First-principles data

orthorhombic BePbS<sub>2</sub> (Pmc2<sub>1</sub>, #26) by GGA-PBEsol => unit-cell volume (8 atoms) 179.5 Å³
MnWO4 (P2/c) by r2SCAN+U => unit cell volume 139.2 Å³, number of atoms in the cell 12
GeSi2O6 (C2) by LDA => unit-cell volume (18 atoms) 217.7 Å³
TiSiO4 (C2) by GGA-PBE => volume of the unit cell 454.5 Å³, number of atoms in the cell 24, volume per atom 18.94 Å³
triclinic InPSTe<sub>3</sub> (P1, #1) by PET-OMAD-S+D3(BJ) (machine-learned potential) => volume of the unit cell (Z = 1) 168.6 Å³
orthorhombic SrAlGaPo<sub>4</sub> (I222, #23) by PET-MAD-S 1.6 (machine-learned potential) => unit cell volume 503.0 Å³, number of atoms in the cell 14
tetragonal Cd<sub>2</sub>HgSe<sub>3</sub> (I-4m2, #119) by GGA-PBE => unit-cell volume 355.1 Å³, number of atoms in the cell 12
PbSnSeTe (Amm2) by rVV10 => unit cell volume (8 atoms) 253.1 Å³